{"formula": "Al2S3", "sg": "Cm", "xc": "PET-MAD-S 1.6+D3(BJ) (machine-learned potential)", "volume of the conventional unit cell (Z = 2) [Å³]": 194.6}
{"formula": "Ba3SnTe5", "sg": "I4/mcm", "xc": "r²SCAN+rVV10", "volume of the conventional unit cell (36 atoms) [Å³]": 1372}
{"formula": "Ir9Pt", "sg": "P-6m2", "xc": "MACE-MPA-0 (machine-learned potential)", "volume of the conventional unit cell (Z = 1) [Å³]": 145.5}
{"formula": "AsCs2K2Mg4Sb3", "sg": "I4mm", "xc": "PET-MAD-S 1.6 (machine-learned potential)", "volume of the conventional unit cell [Å³]": 796.0, "number of formula units Z": 2}
{"formula": "Cd3Hg2S8Zn3", "sg": "P3m1", "xc": "r2SCAN", "volume of the conventional unit cell (16 atoms) [Å³]": 373.1}
{"formula": "N2NbTi", "sg": "I4_1/amd", "xc": "PBEsol", "volume of the conventional unit cell (16 atoms) [Å³]": 158.8}
{"formula": "AgPd2Zn", "sg": "Fm-3m", "xc": "optB88-vdW", "volume of the conventional unit cell (Z = 4) [Å³]": 247.5}
{"formula": "Ca3O7Zr2", "sg": "Cmc2_1", "xc": "r2SCAN", "volume of the conventional unit cell [Å³]": 647.0, "number of atoms in the cell": 48}
{"formula": "AuCu4Hf", "sg": "F-43m", "xc": "HSE06", "volume of the conventional unit cell [Å³]": 334.3, "number of atoms in the cell": 24, "volume per atom [Å³]": 13.93}
{"formula": "CuS", "sg": "Fm-3m", "xc": "r²SCAN+D3(BJ)", "volume of the conventional unit cell [Å³]": 112.1, "number of formula units Z": 4}
{"formula": "Al3Cu", "sg": "I4/mmm", "xc": "BLYP", "volume of the conventional unit cell (Z = 2) [Å³]": 127.4, "volume per atom [Å³]": 15.93}
{"formula": "Al2O(P2O7)", "sg": "Imm2", "xc": "r2SCAN", "volume of the conventional unit cell (Z = 2) [Å³]": 464.4}
{"formula": "DyRh2Sn", "sg": "Fm-3m", "xc": "r2SCAN", "volume of the conventional unit cell (Z = 4) [Å³]": 288.0, "volume per atom [Å³]": 18.00}
{"formula": "NbO3Sr", "sg": "Cmcm", "xc": "r2SCAN", "volume of the conventional unit cell (80 atoms) [Å³]": 1060, "volume per atom [Å³]": 13.25}
{"formula": "Ba2PbTe3", "sg": "P-3m1", "xc": "PBEsol", "volume of the conventional unit cell (6 atoms) [Å³]": 233.9}
{"formula": "B2WZr", "sg": "Amm2", "xc": "PBE", "volume of the conventional unit cell [Å³]": 94.16, "number of atoms in the cell": 8}